DFT results

At the SevenNet-0 (machine-learned potential) level, CoPt8 [I4/mmm, #139] shows a conventional cell volume (Z = 2) of 275.5 Å³ and a volume per atom of 15.30 Å³.
According to rev-vdW-DF2, MgO3Sn2 [P4/nmm, #129] has a unit cell volume of 211.5 Å³ and a number of atoms in the cell of 12.
At the r2SCAN+rVV10 level, BNiSb2 [P-4m2, #115] shows a cell volume V (80 atoms) of 1450 Å³.
According to r2SCAN+D3(BJ), O8SnTi3 [Immm, #71] has a unit-cell volume (24 atoms) of 258.1 Å³.
At the rev-vdW-DF2 level, AlBNAs [P3m1] shows a cell volume of 55.87 Å³ and a number of formula units Z of 1.
According to DFT-r2SCAN, MgP2Tl2 [P63/mmc, #194] has a cell volume of 241.5 Å³, a number of formula units Z of 2 and a volume per atom of 24.15 Å³.
At the PET-MAD-S 1.6 (machine-learned potential) level, B2SeSnV4 [P-6m2, #187] shows a volume of the conventional unit cell (Z = 1) of 106.1 Å³ and a volume per atom of 13.26 Å³.
According to DFT (LDA), anatase O2Ti [I41/amd, #141] has a volume of the conventional unit cell (Z = 4) of 132.9 Å³ and a volume per atom of 11.08 Å³.
According to PET-MAD-S 1.6+D3(BJ) (machine-learned potential), 2H-SZn has a conventional cell volume of 77.19 Å³ and a number of formula units Z of 2.
At the r2SCAN+rVV10 level, Ag2Cs3LiTe3 [P3m1, #156] shows a volume of the conventional unit cell of 330.8 Å³ and a number of atoms in the cell of 9.
According to DFT-r2SCAN, Al2ErSi2 [P-3m1, #164] has a volume of the unit cell (5 atoms) of 98.05 Å³ and a volume per atom of 19.61 Å³.
At the DFT-r2SCAN level, NiZn4 [I4/m, #87] shows a cell volume of 128.7 Å³ and a number of formula units Z of 2.
According to r2SCAN+rVV10, AlIn2MnSe6 [C2/c, #15] has a volume of the conventional unit cell of 973.6 Å³ and a number of atoms in the cell of 40.
According to r2SCAN+D3(BJ)-ATM, CaNRh [P4/mmm, #123] has a cell volume V of 47.62 Å³ and a number of atoms in the cell of 3.
At the DFT-r2SCAN level, AuPdZn [Cm, #8] shows a unit cell volume of 183.5 Å³, a number of atoms in the cell of 12 and a volume per atom of 15.29 Å³.
According to OFR2, MnAu2Ga [Fm-3m] has a unit-cell volume (16 atoms) of 254.3 Å³ and a volume per atom of 15.90 Å³.
At the MACE-MPA-0 (machine-learned potential) level, HfNbSn [Fmm2, #42] shows a unit cell volume (Z = 4) of 245.0 Å³.
According to DFT-r2SCAN, BiKO6Ti2 [P4mm, #99] has a unit cell volume (10 atoms) of 127.3 Å³.
At the PET-MAD-S 1.6 (machine-learned potential) level, In5P2Sb3 [R3m, #160] shows a volume of the unit cell (hexagonal axes) of 931.9 Å³ and a number of formula units Z of 3.
According to r2SCAN+rVV10, B13O6S9 [P321, #150] has a cell volume (56 atoms) of 713.4 Å³.
At the DFT-r2SCAN level, BaSi [Cmcm] shows a unit-cell volume of 253.0 Å³, a number of atoms in the cell of 8 and a volume per atom of 31.63 Å³.
At the DFT-r2SCAN level, C5Mo6 [P63/mmc, #194] shows a unit cell volume (22 atoms) of 240.2 Å³.
At the MACE-MPA-0 (machine-learned potential) level, Hf2O8ScTa [I-4, #82] shows a volume of the conventional unit cell of 268.3 Å³ and a number of formula units Z of 2.
At the DFT-PBEsol level, BaMoSe3W2 [P21/m, #11] shows a volume of the conventional unit cell of 304.8 Å³ and a number of formula units Z of 2.